Calculated properties

At the r2SCAN, by a search for non-collinear orders level, Ca₂Ru₃O₈ (No. 12) shows a net magnetic moment (non-collinear calculation) of 0.00 μB per formula unit.

At the r2SCAN level, Pd4PtAg (Fddd) shows a N(E_F) with SOC of 1.21 per eV per atom.

At the vdW-DF2 level, YGaH6 (R-3m) shows a formation energy of 0.0 eV atom⁻¹.

At the PET-OMAD-S (machine-learned potential) level, Li₂HgSiSe₄ (No. 5) shows an energy relative to the I4̄2m ordering of 0.315 meV atom⁻¹.

According to r2SCAN+D3(BJ), ZrPt₃S₄Se₄ (No. 156) has a theoretical density of 7.287 g/cm3, a mean nearest-neighbour (NN) spacing of 2.453 Å, an a of 7.217 Å, a lattice constant c of 5.661 Å, a mean Pt–neighbor distance (6 nearest neighbors) of 2.463 Å and a mean Zr–neighbor distance (6 nearest neighbors) of 2.633 Å.

According to r2SCAN, HfZrO4 (I-4m2) (at 10 GPa) has a lowest optical-branch frequency at the BZ center (negative for an imaginary mode) of 120.5 cm-1, a lattice thermal conductivity at 300 K, averaged over x, y and z of 8.406 W/(m K), a lattice thermal conductivity perpendicular to the c axis at 300 K of 10.76 W/(m K), a c-axis κ_lat at 300 K of 3.704 W/(m K) and an average κ_L at 300 K (isotopically pure) of 8.438 W/(m K).

According to r2SCAN, Ca₆CuZn₂ (No. 71) has a distance between nearest zinc atoms of 2.44 Å, a Ca–Zn nearest-neighbor distance of 3.02 Å and a Ca–Cu nearest-neighbor distance of 3.18 Å.

According to r2SCAN, elpasolite K₂LiAlF₆ (at 300 K) has a cutoff frequency for 50% of the phonon heat transport in 100 nm grains of 84 cm-1 and a cutoff frequency for 90% of the phonon heat transport in 100 nm grains of 320 cm-1.

At the r2SCAN level, ordered In₀.₅Al₀.₅Sb₀.₂₅As₀.₇₅ (No. 115) (+1.5% uniaxial strain along [001], other dimensions held) shows a lowest optical-branch frequency at the BZ center (negative for an imaginary mode) of 40.80 cm-1.

At the r2SCAN level, RbBrF2 (R-3m) shows a pressure coefficient of the band gap dE_g/dP of 25.8 meV/GPa, a calculated change in band gap per unit volumetric strain of -0.42 eV, a calculated hydrostatic deformation potential of the lowest direct gap (dE/d ln V) of -0.79 eV and an inverse volume compressibility of 16.2 GPa.

At the r2SCAN level, Sc₂Au₂Al (No. 127) shows an imaginary part of the interband dielectric function at 0.5 eV of 51, an imaginary part of the interband dielectric function at 0.75 eV of 50, an imaginary part of the interband dielectric function at 1 eV of 40, an imaginary part of the interband dielectric function at 1.25 eV of 29, an imaginary part of the interband dielectric function at 1.5 eV of 25 and an imaginary part of the interband dielectric function at 2 eV of 16.

At the PBEsol level, Bi₆IrO₁₂ (No. 148) shows a bulk modulus of 107 GPa.